First-principles data

Compound & Space group & Theory & Result \\
\hline
Br4Cs2F2W & C2/m, monoclinic & r2SCAN+U+rVV10 shifted to the HSE06 gap & calculated onset above band gap 1.08 eV; direct absorption at 589 nm 0.00 per μm; efficiency of an ideal solar cell 0.5 μm thick by direct absorption 5.2 % \\
Sr$_3$ScAl$_2$O$_8$ & C2/c & r2SCAN shifted to the HSE06 gap & calculated onset above band gap 0.22 eV; onset of direct absorption at 10 per μm 2.81 eV; direct absorption at 589 nm 0.00 per μm; efficiency of an ideal solar cell 0.5 μm thick by direct absorption 12.5 % \\
InAlP$_2$Se$_8$ & P222 & r2SCAN+rVV10 shifted to the HSE06 gap & calculated onset above band gap 0.25 eV; onset of direct absorption at 10 per μm 3.14 eV; direct absorption at 589 nm 0.00 per μm; efficiency of an ideal solar cell 0.5 μm thick by direct absorption 5.4 % \\
Ba2CeFe2O6 & R-3m & r2SCAN+U shifted to the HSE06 gap & calculated onset above band gap 0.41 eV; onset of direct absorption at 10 per μm 3.02 eV; direct absorption at 589 nm 0.00 per μm; efficiency of an ideal solar cell 0.5 μm thick by direct absorption 6.6 % \\
Sr$_2$AcReO$_6$ & P$\bar{1}$ & r2SCAN shifted to the HSE06 gap & calculated onset above band gap 0.24 eV; onset of direct absorption at 10 per μm 1.56 eV; direct absorption at 589 nm 0.36 per μm; efficiency of an ideal solar cell 0.5 μm thick by direct absorption 22.2 % \\
CaSc$_2$Se$_4$ & P2/m & r2SCAN+rVV10 shifted to the HSE06 gap & calculated onset above band gap 1.11 eV; onset of direct absorption at 10 per μm 2.88 eV; direct absorption at 589 nm 0.083 per μm; efficiency of an ideal solar cell 0.5 μm thick by direct absorption 6.8 % \\
Ti$_3$Ni$_4$As$_4$ & I$\bar{4}$2m & r2SCAN shifted to the HSE06 gap & calculated onset above band gap 0.35 eV; onset of direct absorption at 10 per μm 1.77 eV; direct absorption at 589 nm 44 per μm; efficiency of an ideal solar cell 0.5 μm thick by direct absorption 23.8 % \\
TlMoCl$_6$ & R$\bar{3}$m & r2SCAN+U+rVV10 shifted to the HSE06 gap & calculated onset above band gap 0.13 eV; onset of direct absorption at 10 per μm 2.00 eV; direct absorption at 589 nm 18 per μm; efficiency of an ideal solar cell 0.5 μm thick by direct absorption 27.7 % \\
Pb$_3$In$_2$Cl$_8$ & C2/m & r2SCAN shifted to the HSE06 gap + spin-orbit coupling & calculated onset above band gap 0.06 eV; onset of direct absorption at 10 per μm 3.21 eV; direct absorption at 589 nm 0.00 per μm; efficiency of an ideal solar cell 0.5 μm thick by direct absorption 11.6 % \\
Cs$_4$ReO$_5$ & I4 & r2SCAN+rVV10 shifted to the HSE06 gap & calculated onset above band gap 0.05 eV; onset of direct absorption at 10 per μm 2.10 eV; direct absorption at 589 nm 11 per μm; efficiency of an ideal solar cell 0.5 μm thick by direct absorption 15.5 % \\
Cs2RbBi & P63/mmc & r2SCAN+rVV10 shifted to the HSE06 gap & calculated onset above band gap 0.37 eV; onset of direct absorption at 10 per μm 1.53 eV; direct absorption at 589 nm 14 per μm; efficiency of an ideal solar cell 0.5 μm thick by direct absorption 6.5 % \\
MgTiNi$_2$Bi$_2$ & I$\bar{4}$2d & r2SCAN shifted to the HSE06 gap + spin-orbit coupling & calculated onset above band gap 0.27 eV; onset of direct absorption at 10 per μm 0.91 eV; direct absorption at 589 nm 52 per μm; efficiency of an ideal solar cell 0.5 μm thick by direct absorption 10.4 % \\